We ran GGA-PBEsol on TiGe₃N₄O₂ (P1, triclinic) and found that its excess enthalpy over a mechanical mixture of Cmc21 Ti₂N₂O and Cmc21 Ge₂N₂O is 26.63 meV atom⁻¹.